First-principles data

Crystal  Symmetry  Method  Calculated band gap [eV]
RbBrCl  No. 139  HSE06  3.32